DFT results

C19H18ClNO [P-1] was studied in r²SCAN+rVV10, where its E_above_hull equals 174 meV per atom, its cohesive energy equals 5.05 eV/atom and its ρ equals 1.41 g/cm^3. monoclinic PaRb2I4Cl2 [C2/m] was studied in r²SCAN+rVV10, where its E_above_hull equals 10 meV per atom, its cohesive energy equals 3.63 eV/atom, its ρ equals 4.57 g/cm^3 and its energy of formation including the spin-orbit interaction equals -1.739 eV/atom. rhombohedral SrThC3N6 [R3] was studied in r²SCAN, where its E_above_hull equals 50 meV per atom, its cohesive energy equals 6.19 eV/atom, its ρ equals 3.51 g/cm^3 and its energy of formation including the spin-orbit interaction equals -0.804 eV/atom. triclinic C3H5N9 [P-1] was studied in r²SCAN+rVV10, where its E_above_hull equals 284 meV per atom, its cohesive energy equals 4.48 eV/atom and its ρ equals 1.73 g/cm^3. tetragonal TbPrO2Br2 [P4mm] was studied in r²SCAN+rVV10 (remark: 4f levels left out), where its E_above_hull equals 17 meV per atom and its ρ equals 6.64 g/cm^3. Within r²SCAN, rhombohedral WAc6O12 [R-3] is found to have an E_above_hull of 11 meV per atom, a cohesive energy of 6.76 eV/atom, a ρ of 8.62 g/cm^3 and an energy of formation including the spin-orbit interaction of -3.425 eV/atom. RbBiSiS4 [P21/c] was studied in r²SCAN+rVV10, where its E_above_hull equals 0.0 meV per atom, its cohesive energy equals 3.87 eV/atom, its ρ equals 4.08 g/cm^3 and its energy of formation including the spin-orbit interaction equals -0.895 eV/atom. As measured, RbBiSiS4 (monoclinic) has a density of 4.015 g/cm³ (153 K, X-ray density). Within r²SCAN+rVV10, C10H8N8 [P-1] is found to have an E_above_hull of 288 meV per atom, a cohesive energy of 5.05 eV/atom and a ρ of 1.67 g/cm^3. Within r²SCAN, Bi2ZnTiO6 [P4mm] is found to have an E_above_hull of 60 meV per atom, a cohesive energy of 4.71 eV/atom, a ρ of 7.74 g/cm^3 and an energy of formation including the spin-orbit interaction of -1.838 eV/atom. Within r²SCAN+rVV10, rhombohedral ScTlK2Br6 [R3] is found to have an E_above_hull of 46 meV per atom, a cohesive energy of 3.48 eV/atom, a ρ of 3.80 g/cm^3 and an energy of formation including the spin-orbit interaction of -1.727 eV/atom. monoclinic VNpCaO6 [P21/c] was studied in r²SCAN+U, where its E_above_hull equals 32 meV per atom and its ρ equals 5.68 g/cm^3. Within r²SCAN+rVV10, orthorhombic MnRb2GeS4 [Fddd] is found to have an E_above_hull of 48 meV per atom, a cohesive energy of 3.76 eV/atom and a ρ of 3.12 g/cm^3.